Task: estimate the PET-MAD-S 1.6 (machine-learned potential) result for HfZr<sub>4</sub>TaNbN<sub>7</sub> (space group Cm, #8).
Answer: volume of the conventional unit cell (Z = 2) 327.3 Å³

Q: What does MACE-MPA-0+D3(BJ) (machine-learned potential) give for NaMo<sub>3</sub>Se<sub>3</sub> (space group P6<sub>3</sub>/m, #176)?
A: The unit cell volume (14 atoms) is 280.3 Å³.

Q: What does PBE give for Al2PAs (space group C2)?
A: The unit cell volume (24 atoms) is 531.3 Å³ and the volume per atom is 22.14 Å³.

Task: estimate the r2SCAN+rVV10 result for MgZn<sub>4</sub>S<sub>5</sub> (space group I-4, #82).
Answer: cell volume V 399.0 Å³ and number of formula units Z 2

Q: What does r2SCAN give for Nb<sub>5</sub>Al<sub>2</sub>C<sub>3</sub> (space group R-3m, #166)?
A: The cell volume V (hexagonal axes) is 416.4 Å³ and the number of formula units Z is 3.

Q: What does r2SCAN+rVV10 give for ZrGe<sub>2</sub>S<sub>2</sub>Se<sub>4</sub> (space group C2, #5) (remark: doubtful: it relaxed to a cell whose proportions differ from the given one's by over 8%)?
A: The cell volume (18 atoms) is 426.3 Å³.

Task: estimate the LDA result for CaZnSn (space group P6<sub>3</sub>mc, #186).
Answer: cell volume 131.1 Å³, number of formula units Z 2 and volume per atom 21.86 Å³

Task: estimate the r2SCAN result for Na3FeSc2Ir2O9 (space group P63/mmc).
Answer: unit cell volume 383.9 Å³, number of formula units Z 2 and volume per atom 11.29 Å³

Q: What does PET-MAD-S 1.6 (machine-learned potential) give for K<sub>6</sub>MgTe<sub>4</sub> (space group P6<sub>3</sub>mc, #186)?
A: The conventional cell volume is 883.3 Å³ and the number of atoms in the cell is 22.

Q: What does WC give for YGaCO (space group P6<sub>3</sub>mc, #186)?
A: The unit-cell volume is 108.1 Å³, the number of atoms in the cell is 8 and the volume per atom is 13.51 Å³.

Q: What does r2SCAN, at 300 K with vibrations give for C14 TiCr<sub>2</sub>?
A: The cell volume (12 atoms) is 160.1 Å³.

Q: What does r2SCAN give for NaAgO<sub>2</sub> (space group Cmcm, #63)?
A: The unit cell volume is 229.4 Å³ and the number of formula units Z is 4.

Q: What does PBEsol give for MgSc<sub>2</sub>HfO (space group P4/mmm, #123)?
A: The cell volume V is 86.46 Å³ and the number of atoms in the cell is 5.

Q: What does PBEsol give for LaO<sub>3</sub> (space group Cmcm, #63)?
A: The unit cell volume (Z = 4) is 209.6 Å³.

Task: estimate the PET-MAD-S 1.6 (machine-learned potential) result for Ga<sub>2</sub>Al<sub>2</sub>SiO<sub>8</sub> (space group C2/m, #12).
Answer: volume of the conventional unit cell (26 atoms) 256.8 Å³

Q: What does rev-vdW-DF2 give for Ge4Se3S (space group R3m)?
A: The cell volume V (hexagonal axes) is 543.1 Å³, the number of atoms in the cell is 24 and the volume per atom is 22.63 Å³.

Task: estimate the PBE result for Ge (space group Ia-3).
Answer: volume of the unit cell (16 atoms) 352.1 Å³

Task: estimate the r2SCAN result for beta-LiAl.
Answer: unit cell volume (Z = 8) 255.2 Å³

Q: What does r2SCAN give for Mg<sub>4</sub>Zr (space group C2/m, #12)?
A: The cell volume is 450.4 Å³ and the number of formula units Z is 4.

Task: estimate the SCAN+rVV10 result for TiAuZn2 (space group F-43m).
Answer: unit cell volume 238.0 Å³ and number of atoms in the cell 16

Q: What does HSE06 give for CdS (space group P6<sub>3</sub>mc, #186)?
A: The unit-cell volume is 407.8 Å³ and the number of formula units Z is 8.

Task: estimate the r2SCAN+rVV10 result for Cs<sub>2</sub>Li<sub>2</sub>SiS<sub>4</sub> (space group P-1, #2).
Answer: unit cell volume 466.6 Å³, number of formula units Z 2 and volume per atom 25.92 Å³

Q: What does PET-OMAD-S (machine-learned potential) give for cooperite (PtS)?
A: The unit cell volume (Z = 2) is 73.17 Å³.

Task: estimate the SevenNet-l3i5+D3(BJ) (machine-learned potential) result for InAl<sub>5</sub>NAs<sub>5</sub> (space group Pmm2, #25).
Answer: cell volume V 253.5 Å³, number of formula units Z 1 and volume per atom 21.13 Å³

Q: What does PBE give for TmS (space group Fm-3m, #225)?
A: The cell volume V (Z = 4) is 160.0 Å³.

Task: estimate the r2SCAN result for La5Zn4Ga (space group P4/mmm).
Answer: cell volume 265.6 Å³ and number of atoms in the cell 10

Task: estimate the PBE result for AlN (space group F-43m, #216).
Answer: unit cell volume 85.16 Å³ and number of formula units Z 4

Task: estimate the PET-OMat-S (machine-learned potential) result for BaCaV<sub>2</sub>Ni<sub>2</sub>Sb<sub>4</sub> (space group C222, #21).
Answer: unit cell volume 474.6 Å³, number of formula units Z 2 and volume per atom 23.73 Å³

Q: What does optB86b-vdW give for GdIn<sub>3</sub> (space group Pm-3m, #221)?
A: The unit cell volume (4 atoms) is 99.08 Å³.

Q: What does r2SCAN give for Mg<sub>4</sub>MnB<sub>10</sub> (space group P6/mmm, #191)?
A: The unit cell volume is 138.5 Å³ and the number of atoms in the cell is 15.

Q: What does r2SCAN give for Zn<sub>2</sub>As<sub>3</sub>Br (space group C2/c, #15)?
A: The conventional cell volume (Z = 4) is 543.7 Å³ and the volume per atom is 22.66 Å³.

Task: estimate the r2SCAN result for RbTeF<sub>5</sub> (space group Pnma, #62).
Answer: unit cell volume (56 atoms) 994.0 Å³ and volume per atom 17.75 Å³